Computed values

Compound	Space group	Functional	Remark	Result
SnMg<sub>4</sub>Ge	R-3m	r2SCAN meta-GGA	-	unit cell volume (hexagonal axes) 425.2 Å³; number of atoms in the cell 18
YCuGa5	P4/mmm	DFT (PBEsol)	-	unit cell volume (Z = 1) 122.5 Å³; volume per atom 17.50 Å³
BiSb2Te3	P-3m1	r2SCAN meta-GGA	-	unit cell volume 412.7 Å³; number of atoms in the cell 12
GaCuSeTe	I2<sub>1</sub>2<sub>1</sub>2<sub>1</sub>	r2SCAN meta-GGA	-	volume of the conventional unit cell (16 atoms) 392.5 Å³
Rb4HgP2	R-3m	r2SCAN meta-GGA	-	unit cell volume (hexagonal axes, Z = 3) 845.2 Å³
WHfCu<sub>6</sub>Te<sub>8</sub>	F-43m	HSE06 hybrid DFT	-	unit cell volume (Z = 4) 1749 Å³
half-Heusler SnPtMn	F-43m	PBE+D3	-	unit-cell volume (Z = 4) 232.4 Å³
In<sub>2</sub>AsP	P3m1	HSE06+D3	-	volume of the unit cell 312.2 Å³; number of atoms in the cell 12
SnSc<sub>4</sub>N<sub>2</sub>S	P-6m2	HSEsol	-	unit cell volume (8 atoms) 121.3 Å³; volume per atom 15.16 Å³
Sc6CoNi	Cmmm	PET-OMat-S (machine-learned potential)	-	unit cell volume (16 atoms) 325.4 Å³
Ni5PTe2	I4/mmm	DFT-LDA	doubtful: it relaxed to a cell whose proportions differ from the given one's by over 8%	conventional cell volume (16 atoms) 237.1 Å³; volume per atom 14.82 Å³
TlPbBr3	Pm-3m	MACE-MPA-0 (machine-learned potential)	-	unit cell volume (5 atoms) 212.8 Å³
GeSe<sub>2</sub>	Fdd2	rev-vdW-DF2	-	unit cell volume (72 atoms) 2107 Å³
Au2CuBi	Fm-3m	WC	-	unit-cell volume (Z = 4) 300.1 Å³; volume per atom 18.76 Å³
Pb2ZrTiO6	P4mm	DFT-LDA	-	conventional cell volume 130.4 Å³; number of atoms in the cell 10; volume per atom 13.04 Å³
Ag	Im-3m	DFT (PBEsol)	-	volume of the conventional unit cell 33.50 Å³; number of atoms in the cell 2